Simulation summary

crystal; symmetry; functional; result
PtSn2S3Se3; P3m1, No. 156; r2SCAN+D3(BJ); volume of the conventional unit cell (Z = 1) 206.8 Å³
GeSbTe3; R3m; r2SCAN+rVV10; unit cell volume (hexagonal axes, Z = 3) 451.1 Å³
Bi2PoTe2; R-3m, No. 166; r2SCAN+rVV10; "unit cell volume (hexagonal axes) 1068 Å³; number of formula units Z 6"
magnesium niobium boride Mg3NbB6; R3m, No. 160; r²SCAN; "cell volume V (hexagonal axes) 319.2 Å³; number of atoms in the cell 30; volume per atom 10.64 Å³"
Na2ZnOTe; P4/mmm; vdW-DF2; "unit cell volume 99.19 Å³; number of formula units Z 1"
TlAgSe; Pnma; r2SCAN+rVV10; "unit cell volume 289.9 Å³; number of formula units Z 4"
barium magnesium manganese hydride BaMg2MnH8; P-3m1, No. 164; r²SCAN; "volume of the unit cell 127.1 Å³; number of formula units Z 1"
cobalt nickel boride Co3NiB2; Fmm2, No. 42; GGA-PBEsol; "volume of the conventional unit cell 200.7 Å³; number of formula units Z 4"
benitoite (TiBaSi3O9); -; MACE-MPA-0 (machine-learned potential); unit cell volume (Z = 2) 388.4 Å³
SrNb2O6 (strontium metaniobate); C2/c, No. 15; HSE; volume of the conventional unit cell (36 atoms) 464.0 Å³
MgC2 (magnesium dicarbide); C2/m, No. 12; LDA; volume of the conventional unit cell (12 atoms) 139.1 Å³
ZnPtC2N2; C2/c, No. 15; r²SCAN; volume of the conventional unit cell (24 atoms) 429.4 Å³
gallium indium nitride Ga5InN6; Cm, No. 8; vdW-DF-C09; unit cell volume (Z = 2) 294.3 Å³
Cu6Ca6AsP3Sb2; P-6, No. 174; GGA-PBEsol; conventional cell volume (Z = 1) 332.1 Å³
Fe2Zn3Ba4Si3O16; P1, No. 1; r²SCAN; unit-cell volume (56 atoms) 831.6 Å³
ordered WS1.5Te0.5; P3m1, No. 156; LDA; "volume of the conventional unit cell 112.4 Å³; number of atoms in the cell 6"